We ran r2SCAN on Fe3Ni2Rh (Cmmm) and found that its mean Bader basin volume V_Bader of Fe is 10.7 Å^3, its mean Bader basin volume V_Bader of Ni is 12.0 Å^3 and its mean Bader basin volume V_Bader of Rh is 15.6 Å^3. When La2SrZn6 (P6/mmm) is calculated with r2SCAN, the mean Bader basin volume V_Bader of Sr is 19.3 Å^3, the mean Bader basin volume V_Bader of La is 24.4 Å^3 and the mean Bader basin volume V_Bader of Zn is 23.6 Å^3.